First-principles data

compound	space group	case	theory	remark	result
MgPd2Sn	Fm-3m	-	r2SCAN	-	heat capacity at 50 K and constant volume 42.0 J/(mol K); heat capacity at 100 K and constant volume 72.4 J/(mol K); heat capacity at 200 K and constant volume 90.8 J/(mol K); heat capacity at 298 K and constant volume 95.6 J/(mol K); heat capacity at 600 K and constant volume 98.8 J/(mol K); heat capacity at 1000 K and constant volume 99.2 J/(mol K)
Sc2Au3Al5	Cmc21	-	r2SCAN	-	hull distance 0.0 meV/atom; cohesion energy 4.29 eV per atom; density of states at the Fermi energy 0.28 per eV per atom; bare Sommerfeld coefficient 6.6 mJ/(mol K²); volumetric mass density 7.64 g cm⁻³; spin-orbit-corrected formation energy per atom -0.703 eV per atom
amorphous Si82Y18 oxynitride with 39% N	-	-	r2SCAN+rVV10	a learned potential made the glass	vibrational entropy at 300 K 1.64 k_B per atom; zero-point vibrational energy 100 meV/atom
CoNi2In2	P3m1	-	PBEsol+DMFT	-	Sommerfeld coefficient γ 28.630 mJ/(mol K²)
RuCo2Ni3Al6	Pmm2	-	PBEsol+DMFT	-	Sommerfeld coefficient γ 18.54 mJ/(mol K²)
Mn4Rh3Pt	R-3m	-	r2SCAN	-	hull distance 0.0 meV/atom; cohesion energy 4.88 eV per atom; density of states at the Fermi energy 0.31 per eV per atom; bare Sommerfeld coefficient 5.76 mJ/(mol K²); volumetric mass density 10.52 g cm⁻³; spin-orbit-corrected formation energy per atom -0.510 eV per atom
Mg13Ir3	R-3c	-	r2SCAN	-	hull distance 17 meV/atom; cohesion energy 2.99 eV per atom; density of states at the Fermi energy 0.52 per eV per atom; bare Sommerfeld coefficient 19.5 mJ/(mol K²); volumetric mass density 4.77 g cm⁻³; spin-orbit-corrected formation energy per atom -0.255 eV per atom
Fe5GaAl4(110) surface	P4/mmm	slab thickness = 6.0 Å	PBEsol+DMFT	-	Sommerfeld coefficient γ 136.5 mJ/(mol K²)
LaAuSn2	P21/m	-	r2SCAN	-	hull distance 12 meV/atom; cohesion energy 4.17 eV per atom; density of states at the Fermi energy 0.19 per eV per atom; bare Sommerfeld coefficient 1.76 mJ/(mol K²); volumetric mass density 8.93 g cm⁻³; spin-orbit-corrected formation energy per atom -0.714 eV per atom
MnHf2O5	Cmcm	-	PET-OMat, harmonic, on a structure that the potential relaxed and DFT didn't	-	upper-to-lower edge frequency ratio of the lowest phonon band gap (machine-learning potential, 1 if no gap) 1; ZPE (MLIP) 61.1 meV/atom; vibrational entropy at 298 K from a machine-learning potential 172.0 J/(mol K)
RhIrCuSn	F-43m	-	r2SCAN	-	hull distance 42 meV/atom; cohesion energy 5.14 eV per atom; density of states at the Fermi energy 0.35 per eV per atom; bare Sommerfeld coefficient 3.32 mJ/(mol K²); volumetric mass density 13.47 g cm⁻³; spin-orbit-corrected formation energy per atom -0.193 eV per atom
MnTi2O6	P42/mnm	-	harmonic phonons (r2SCAN, with PBEsol+U's Born charges)	-	r2SCAN ratio of the top to the bottom of the first phonon gap (1 if gapless) 1.08; r2SCAN-calculated energy of zero-point motion 73.7 meV/atom; r2SCAN vibrational entropy at 298 K 143.1 J/(mol K); harmonic phonon specific heat Cph at 298 K using the r2SCAN functional 163.8 J/(mol K)
Ir2Ni	P-3m1	-1.5% equibiaxial strain in (11-20)	PBEsol+DMFT	-	Sommerfeld coefficient γ 9.849 mJ/(mol K²)
InAl2P3	Imm2	-	PBEsol	-	lowest optical phonon frequency at Γ (imaginary shown as negative) 86.55 1/cm; average linear CTE at 300 K 3.366 ppm/K; heat-capacity-weighted average of the mode Grüneisen parameters at 300 K 0.500; Cp at 300 K 128.10 J/(mol K); entropy at 298.15 K 149.46 J/(mol K)
amorphous C55Si33N12 at 2.682 g/cm³	-	-	r2SCAN+rVV10	a learned potential made the glass	vibrational entropy at 300 K 1.125 k_B per atom; zero-point vibrational energy 119 meV/atom
AgScS2	P3m1	element: Ag	r2SCAN+rVV10, harmonic	-	r2SCAN ratio of the top to the bottom of the first phonon gap (1 if gapless) 1; r2SCAN-calculated energy of zero-point motion 34.7 meV/atom; r2SCAN vibrational entropy at 298 K 141.6 J/(mol K); average vibrational frequency of Ag (r2SCAN) 60 1/cm; silver mean force constant ⟨F⟩ calculated with r2SCAN 43 N/m; 1D u_rms(Ag) at 0 K (r2SCAN) 0.0645 Å
Y3HfN4	Cmmm	-	r2SCAN	-	hull distance 10 meV/atom; cohesion energy 6.70 eV per atom; density of states at the Fermi energy 0.14 per eV per atom; bare Sommerfeld coefficient 2.72 mJ/(mol K²); volumetric mass density 7.60 g cm⁻³; spin-orbit-corrected formation energy per atom -1.969 eV per atom
TiNi7	P-6m2	-	r2SCAN	-	hull distance 87 meV/atom; cohesion energy 4.80 eV per atom; density of states at the Fermi energy 1.48 per eV per atom; bare Sommerfeld coefficient 27.84 mJ/(mol K²); volumetric mass density 8.68 g cm⁻³
Ag2GaGeS4	I-4	-	r2SCAN	-	hull distance 112 meV/atom; cohesion energy 3.39 eV per atom; density of states at the Fermi energy 0.26 per eV per atom; bare Sommerfeld coefficient 4.88 mJ/(mol K²); volumetric mass density 4.47 g cm⁻³
LaRu2B2	I4/mmm	-	r2SCAN	-	hull distance 63 meV/atom; cohesion energy 6.31 eV per atom; density of states at the Fermi energy 0.42 per eV per atom; bare Sommerfeld coefficient 5.00 mJ/(mol K²); volumetric mass density 7.49 g cm⁻³
yttrium triformate (Y(HCO2)3)	R3m	-	r2SCAN	-	vibrational entropy S_vib at T = 100 K 47 J/(mol K); vibrational entropy S_vib at T = 200 K 127 J/(mol K); vibrational entropy S_vib at T = 298 K 190 J/(mol K); vibrational entropy S_vib at T = 600 K 332 J/(mol K); vibrational entropy S_vib at T = 1000 K 462 J/(mol K)
gadolinium disilicate (Gd2Si2O7)	P-1	-	r2SCAN	-	heat capacity at 50 K and constant volume 32 J/(mol K); heat capacity at 100 K and constant volume 80 J/(mol K); heat capacity at 200 K and constant volume 148 J/(mol K); heat capacity at 298 K and constant volume 189 J/(mol K); heat capacity at 600 K and constant volume 243 J/(mol K); heat capacity at 1000 K and constant volume 262 J/(mol K)
Co2RuAl3	P4/mmm	-	PBEsol+DMFT	-	Sommerfeld coefficient γ 6.240 mJ/(mol K²)
Sr2VO4	P21/c	-	r2SCAN+U	-	vibrational entropy S_vib at T = 50 K 14.0 J/(mol K); vibrational entropy S_vib at T = 100 K 50.4 J/(mol K); vibrational entropy S_vib at T = 200 K 119.0 J/(mol K); vibrational entropy S_vib at T = 298 K 172.2 J/(mol K); vibrational entropy S_vib at T = 600 K 280.7 J/(mol K); vibrational entropy S_vib at T = 1000 K 366.1 J/(mol K)